Computed values

VZnC in I4/mmm; r2SCAN meta-GGA; total spin moment 0.00 μB/formula unit
RhCo in R-3m; PW91 (remark: another spin order may be lower); total spin moment per formula unit 2.16 μB
EuMnCoP2 in I-4m2; r2SCAN meta-GGA (remark: doubtful: it relaxed to a cell whose proportions differ from the given one's by over 8%; another spin order may be lower); magnetic moment 8.91 μB per formula unit
LiLa2FeO6 in R-3; DFT (PBEsol) (remark: not the ground state); magnetic moment per formula unit 3.0 μB
NaLi2AlH6 in P-3; r2SCAN meta-GGA; net magnetic moment 0.00 μB/formula unit
B1 LaSe; r2SCAN meta-GGA; net moment 0.00 μB/formula unit
cuspidine-type La4Ga2O9; HSE06 hybrid DFT; magnetic moment 0.00 μB per formula unit
Ca3V2O7 in I4/mmm; r2SCAN meta-GGA (remark: another spin order may be lower); total magnetic moment 1.98 μB per formula unit
Ba2CuTeO6 in C2/m; HSE06+D3 (remark: in its own antiferromagnetic order); total spin moment 0.00 μB per formula unit
VAs2O6 in P1; r²SCAN+U; total spin moment per formula unit 1.67 μB
TiVO4 in I41md; PBEsol+SOC; magnetic moment per formula unit 1.00 μB
Sr5V2CrO10 in Cm; PBE+U; magnetic moment 0.00 μB per formula unit
CsCoTlF6 in Imma; r2SCAN meta-GGA; magnetic moment 0.00 μB per formula unit
La2Ir3Ge5 in Ibam; r2SCAN meta-GGA; net moment 0.00 μB/formula unit
KNiW2O8 in P-3m1; r2SCAN meta-GGA; magnetic moment 0.00 μB/formula unit
MoAlSi in Fdd2; r²SCAN+rVV10; magnetic moment 0.00 μB/formula unit
Zr6IrNi6Al16 in Fm-3m; DFT (PBE); total spin moment 0.00 μB/formula unit
BaSrCo2O6 in P-6m2; DFT (PBEsol); total magnetic moment 2.0 μB/formula unit
Mg5ZrCr4O15 in Pmm2; r2SCAN meta-GGA; magnetic moment 0.03 μB/formula unit
RbZn2(BO3)Br2 in R32; r2SCAN meta-GGA; total magnetic moment per formula unit 0.00 μB
Rb2V40Sb11Se4Br2 in Imm2; r²SCAN+rVV10 (remark: the magnetic order is undecided); total spin moment 1.41 μB per formula unit
MnThN3 in Pm-3m; r2SCAN meta-GGA (remark: the magnetic order is undecided); net magnetic moment 0.00 μB per formula unit
Sc2NiAl8 in P4/mmm; MS2; total magnetic moment per formula unit 0.00 μB
Y4Bi3Te in I4/mmm; DFT (PBEsol); total magnetic moment per formula unit 0.00 μB